First-principles data

MACE-MPA-0 (machine-learned potential) run on VHf4CN4 (I4mm) finished: min. optical phonon freq. at Γ (imag. as negative) = 74.24 1/cm
HSE06 hybrid DFT run on CuGdSi (P63/mmc) finished: calculated band-gap energy = 0.0 eV
r2SCAN meta-GGA run on PtPdLa2 (Amm2), (011) face, Pd termination above La finished: work function = 3.6 eV
r2SCAN meta-GGA run on CaCrCuAs2 (I-4m2) finished: volume scaling exponent of the magnetic moment = 0.44, B = 61.2 GPa
HSE06 + SOC run on MoAl5 (P6322) finished: undoped Seebeck coefficient at 300 K in the density-of-states scattering model = 15 uV/K, undoped Seebeck coefficient at 600 K in the density-of-states scattering model = 22 uV/K, undoped Seebeck coefficient at 900 K in the density-of-states scattering model = 27 uV/K
r²SCAN+rVV10 with HSE06 band edges run on C10H6N2O4 (P-1), F_O center, 2i site at (0.29, 0.43, 0.92), in equilibrium with the host's decomposition products (remark: further charges may be stable) finished: formation energy at the VBM for charge state 0 = 1.01 eV, formation energy at the VBM for charge state -1 = 3.59 eV
HISS run on Pd2P (Cmc21) finished: density of electronic states g(E) within roughly 0.4 eV on either side of the Fermi level = 0.220 states/eV per atom
B1WC run on InGeP (P3m1), -0.75% (0001) biaxial strain finished: calculated smallest direct gap = 0.874 eV
r2SCAN meta-GGA run on In2Mg2Sr (P4/nmm) finished: interband imaginary permittivity ε″ at 0.5 eV = 63, interband imaginary permittivity ε″ at 0.75 eV = 23, interband imaginary permittivity ε″ at 1 eV = 21, interband imaginary permittivity ε″ at 1.25 eV = 19, interband imaginary permittivity ε″ at 1.5 eV = 12, interband imaginary permittivity ε″ at 2 eV = 15
r²SCAN+rVV10 run on Tl6TeI2Cl2 (C2/m) finished: energy above hull (E_hull) = 61 meV atom⁻¹, cohesive energy per atom = 2.76 eV atom⁻¹, density = 7.10 g/cc, energy of formation including the spin-orbit interaction = -0.669 eV atom⁻¹
r²SCAN with HSE06 band edges run on barium magnesium disilicate (P-421m), Si_Mg center (remark: further charges may be stable) finished: ZPL energy for hole capture by the 0 charge state = 4.48 eV, relaxation energy E_rel (hole capture, initial charge 0) = 1.76 eV, average phonon energy ⟨ħω⟩ for hole trapping at a defect of charge 0 = 66 meV, Huang–Rhys factor (lower bound) for hole capture in the 0 charge state = 26.6, classical barrier for nonradiative hole capture in charge state 0 = 1.06 eV, photoluminescence peak energy for radiative recombination of a valence-band hole with the defect in charge state 0 = 2.73 eV
HSE06 + SOC run on Al2Ca3As4 (C2/c) finished: intrinsic σ/τ along the most conductive axis at 900 K = 0.00026 ×10¹⁸ per Ω m s, second-largest eigenvalue of the σ/τ tensor at zero doping and 900 K = 0.00011 ×10¹⁸ per Ω m s, smallest eigenvalue of the σ/τ tensor at zero doping and 900 K = 9.3e-05 ×10¹⁸ per Ω m s
r2SCAN meta-GGA run on millerite (nickel monosulfide) (R3m) finished: density of electronic states g(E) within roughly 0.2 eV on either side of the Fermi level = 0.479 states/eV per atom
r²SCAN+U run on Na2TiCl4 (Pbam) finished: average frequency weighted by the Na partial VDOS = 140 1/cm, average frequency weighted by the Ti partial VDOS = 189 1/cm, average frequency weighted by the Cl partial VDOS = 158 1/cm
r²SCAN+rVV10 run on amorphous Sb49Te32S19 (remark: a learned potential made the glass; this method failed its lab check; its conductivities tend to be low) finished: Allen-Feldman thermal conductivity at 600 K = 0.163 W/m·K
r2SCAN meta-GGA run on NaHfO5As (C2/c) finished: number of electrons in occupied 2p states per O atom = 5.0, O 2p-band center vs. VBM (occupied states) = -2.60 eV